First-principles data

Ba3P6N8O6 in #147
functional: hybrid DFT (HSE06)
volume of the unit cell: 302.5 Å³
number of atoms in the cell: 23

LaNi3In6 in #59
functional: DFT (r2SCAN)
unit cell volume: 402.6 Å³
number of formula units Z: 2
volume per atom: 20.13 Å³

ZrPdSi in Pnma
functional: DFT (r2SCAN)
conventional cell volume: 197.1 Å³
number of atoms in the cell: 12

LaNi2Sn2 in #139
functional: DFT (r2SCAN)
unit-cell volume: 208.3 Å³
number of formula units Z: 2
volume per atom: 20.83 Å³

KBi2NbO6 in #12
functional: PBE0
unit-cell volume: 649.9 Å³
number of formula units Z: 4
volume per atom: 16.25 Å³

Mg2Lu2Zr in #139
functional: hybrid DFT (HSE06)
unit cell volume: 257.8 Å³
number of formula units Z: 2
volume per atom: 25.78 Å³

Hf3MnIr2 in P4/mmm
functional: DFT (PBEsol)
unit cell volume (6 atoms): 98.59 Å³

ScMoV4 in #216
functional: PET-OMAD-S (machine-learned potential)
conventional cell volume: 349.9 Å³
number of formula units Z: 4
volume per atom: 14.58 Å³

TiCuAl2 in #123
functional: DFT (PBEsol)
volume of the unit cell: 57.23 Å³
number of atoms in the cell: 4

HgC3N2H6Cl2 in #70
functional: r2SCAN+rVV10
cell volume: 2495 Å³
number of formula units Z: 16

LuFeSi in #63
functional: DFT (r2SCAN)
remark: doubtful: it relaxed to a cell whose proportions differ from the given one's by over 8%
unit cell volume: 199.2 Å³
number of atoms in the cell: 12
volume per atom: 16.60 Å³

CaV2O6 in #12
functional: r2SCAN+U
unit cell volume: 255.2 Å³
number of formula units Z: 2
volume per atom: 14.18 Å³

Ta5Ru in #65
functional: optB88-vdW
cell volume: 207.7 Å³
number of atoms in the cell: 12

KGeI3 in #160
functional: DFT (r2SCAN)
cell volume (hexagonal axes, Z = 3): 668.9 Å³

Zr3NbMg2C2 in P3m1
functional: DFT (r2SCAN)
unit cell volume: 146.5 Å³
number of atoms in the cell: 8
volume per atom: 18.31 Å³

TiWN2 in #166
functional: DFT (PBE)
cell volume (hexagonal axes, Z = 3): 119.0 Å³

Ca2Rh3Sb in #166
functional: DFT (r2SCAN)
unit cell volume (hexagonal axes): 342.5 Å³
number of formula units Z: 3

CsAlBiH in #156
functional: r2SCANh
unit cell volume: 121.0 Å³
number of atoms in the cell: 4
volume per atom: 30.25 Å³

Ta8Ru in #139
functional: DFT (r2SCAN)
unit cell volume (18 atoms): 314.1 Å³
volume per atom: 17.45 Å³

VMnB8 in P2/m
functional: DFT (PBE)
unit cell volume (10 atoms): 74.68 Å³

WRu2Ir in Ama2
functional: OFR2
volume of the unit cell: 225.0 Å³
number of atoms in the cell: 16

Cu2SiS3 in #36
functional: r2SCAN+rVV10
unit cell volume: 413.3 Å³
number of atoms in the cell: 24

NH4SmI4 in #13
functional: DFT (r2SCAN)
unit cell volume: 598.8 Å³
number of formula units Z: 2

SnGe3O8 in #47
functional: DFT (PBE)
unit cell volume: 125.9 Å³
number of formula units Z: 1

LaLuO3 in #156
functional: DFT (PBEsol)
unit cell volume (Z = 1): 71.43 Å³

Ag2CdSnSSe3 in #8
functional: DFT (PBEsol)
unit cell volume: 420.2 Å³
number of formula units Z: 2
volume per atom: 26.26 Å³

CdSnP2 in #115
functional: DFT (r2SCAN)
conventional cell volume: 101.8 Å³
number of formula units Z: 1

cubic CsPbF3
functional: DFT (r2SCAN)
cell volume (5 atoms): 112.9 Å³

Ni2SBr2 in #194
functional: r2SCAN+rVV10
unit-cell volume (10 atoms): 192.5 Å³
volume per atom: 19.25 Å³

In3AlAs4 in #25
functional: DFT (LDA)
unit-cell volume: 209.2 Å³
number of formula units Z: 1
volume per atom: 26.15 Å³

B2 RuAl
functional: PET-OMat-S (machine-learned potential)
conventional cell volume: 27.13 Å³
number of atoms in the cell: 2

WMo3 in #166
functional: DFT (PBE)
conventional cell volume (hexagonal axes): 190.0 Å³
number of formula units Z: 3
volume per atom: 15.83 Å³